Computed values

At the r²SCAN+rVV10 level, LiAgIn2Se4 (space group I-4) shows a magnetic moment of 0.00 μB per formula unit. At the HSE12s level, Fe7Co (space group I4/mmm) shows a net magnetisation per formula unit of 22.00 Bohr magnetons. At the r²SCAN+U level, wolframite-type MnMoO4 (remark: in its own antiferromagnetic order) shows a magnetic moment of 0.00 μB per formula unit. According to r²SCAN+rVV10, Pt2CrO7 (space group P21/c, no. 14) (remark: the magnetic order is undecided) has a net moment of 1.0 μB/formula unit. According to r²SCAN+U, Ca8Fe5Al3O20 (space group P1, no. 1) has a total magnetic moment of 0.00 μB per formula unit. According to DFT-r2SCAN, Y5B (space group Pmc21) (remark: the magnetic order is undecided) has a magnetic moment of 3.1 μB/formula unit. At the DFT-r2SCAN level, ThFe2Al10 (space group Cmcm, no. 63) shows a magnetic moment per formula unit of 0.00 μB. According to HSEsol, Y7MoNi8Bi8 (space group F-43m, no. 216) has a total spin moment of 3.00 μB per formula unit. According to DFT-r2SCAN, Sc4GeS2 (space group I41/amd, no. 141) has a net magnetic moment of 0.00 μB/formula unit. According to LDA (VWN), V2FeS4 (space group C2/m, no. 12) (remark: other calculations of this phase find no net moment) has a magnetic moment of 2.47 μB per formula unit. According to r²SCAN+rVV10, Hg3AlAsTe3 (space group R3m, no. 160) has a total spin moment per formula unit of 0.00 μB. At the r²SCAN+U level, Ca2CuMoO6 (space group P21/c, no. 14) shows a net magnetic moment of 0.00 μB per formula unit.